Calculated properties

When C11H12ClF3N2O2RuS (space group P-1, triclinic) is calculated with r²SCAN+rVV10, the distance to the next valence band is 0.00 eV.
We ran r²SCAN+rVV10 on C14H16N2O6S2 (space group P2_1/c, monoclinic) and found that its distance to the next valence band is 0.00 eV.
When C6H6ClN3O2 (space group Pc) is calculated with r²SCAN+rVV10, the distance to the next valence band is 0.23 eV.
We ran r²SCAN+rVV10 on RbTl2In3Cl6 (space group C2/m, monoclinic) and found that its distance to the next valence band is 0.24 eV.
We ran r²SCAN+rVV10 on CsAuI2 (space group C2/m, monoclinic) and found that its distance to the next valence band is 0.10 eV.
When Na2ZrGe2O7 (space group P-1, triclinic) is calculated with r²SCAN, the distance to the next valence band is 0.05 eV.
When CsCaRhF6 (space group Imma, orthorhombic) is calculated with r²SCAN, the distance to the next valence band is 0.06 eV.
We ran r²SCAN on Zn2VO4(OH) (space group Pnma, orthorhombic) and found that its distance to the next valence band is 0.00 eV.
When Hf2N2Te (space group Immm, orthorhombic) is calculated with r²SCAN, the distance to the next valence band is 2.13 eV.
We ran r²SCAN on Ba3CaP2N6 (space group P-3m1, trigonal) and found that its distance to the next valence band is 0.13 eV.
We ran r²SCAN+rVV10 on Ba2CdZnO2Te2 (space group P3m1, trigonal) and found that its distance to the next valence band is 0.00 eV.
We ran r²SCAN on SnPO4 (space group C2/m, monoclinic) and found that its distance to the next valence band is 0.78 eV.